Computed values

Within r2SCAN, the (100) face of orthorhombic Sc3Co4Pd2In2Sn in Immm is found to have a surface energy of 1.51 J/m2. Within r2SCAN, the (11-21) face of 8H-ZnS is found to have a surface energy of 0.64 J/m2. Within r2SCAN, the (20-1) face of monoclinic Y2ThNi2 in C2/m (spin-paired calculation) is found to have a surface energy of 1.11 J/m2. Within r²SCAN+rVV10, the (10-11) face of rhombohedral Na2Hf(OH)6 in R-3 (top layer H, then O and Na) is found to have a surface energy of 0.38 J/m2. Within r²SCAN+rVV10, the (101) surface of Ag2CuSbTe4 in I-42m (remark: perhaps lowered by a distortion) is found to have a surface energy of 0.39 J/m2. The (001) face of orthorhombic YPS in Pnma (top layer S, then S and Y) was studied in r2SCAN, where its surface energy equals 0.52 J/m2. Within r2SCAN, the (111) face of orthorhombic WMn2B2C in Cmmm is found to have a surface energy of 1.90 J/m2. The (100) face of orthorhombic Ti3Pt3Ge2Si in Imm2 (6.2 Å thin film) was studied in r²SCAN+SOC (remark: doubtful: it includes the strain energy of another functional's geometry), where its surface energy equals 2.18 J/m2. The (101) surface of Pd4As in P-421c (7.6 Å film) was studied in r²SCAN+SOC (remark: doubtful: it includes the strain energy of another functional's geometry), where its surface energy equals 1.46 J/m2. Within r²SCAN+rVV10, the (0001) face of stage-2 lithiated graphite (LiC12) (top layer 6 C, then Li) is found to have a surface energy of 0.24 J/m2. Within r2SCAN, the (11-20) surface of SrInGe4N7 in P63mc is found to have a surface energy of 1.67 J/m2. Within r2SCAN, the (112) face of tetragonal HfVAs in I4/mmm is found to have a surface energy of 1.57 J/m2.